First-principles data

Q: What does r2SCAN meta-GGA give for rhombohedral MgTi₃Rh₄ in No. 166?
A: The principal EFG component V_zz at the Mg site is 0.22 ×10²¹ V/m², the Mg-site field-gradient asymmetry parameter is 0.00, the Mg NQCC (absolute value) is 1.06 MHz and the highest NQR transition frequency for Mg is 0.319 MHz.

Q: What does r2SCAN meta-GGA give for orthorhombic Sc₄SiSe₂ in No. 63?
A: The principal EFG component V_zz at the Si site is 3.24 ×10²¹ V/m², the Si-site field-gradient asymmetry parameter is 0.57, the principal EFG component V_zz at the Se site is -3.02 ×10²¹ V/m² and the Se-site field-gradient asymmetry parameter is 0.04.